Simulation summary

formula & symmetry & system & functional & remark & result \\
\hline
W2IrNi & P4/mmm & - & MS-PBEl & - & electronic density of states near the Fermi level (within about 0.2 eV) 0.831 states/eV per atom; mean magnitude of the group velocity on the Fermi surface 4.092 10⁵ m/s \\
orthorhombic Al3 Pt1 Ti1 W1 & Amm2 & - & r2SCAN meta-GGA & - & electronic density of states near the Fermi level (within about 0.2 eV) 0.331 states/eV per atom \\
cubic In2 Pd1 (111) & Fm-3m & 7.3 Å film & DFT-LDA & doubtful & electronic density of states near the Fermi level (within about 0.2 eV) 0.479 states/eV per atom \\
tetragonal Al2 N1 P1 & P-4m2 & -2.4% uniaxial strain along [100] & M06-SX & doubtful: the average over energy may be far from the value at the Fermi level itself, and can even change the other way & electronic density of states near the Fermi level (within about 0.2 eV) 0.047 states/eV per atom \\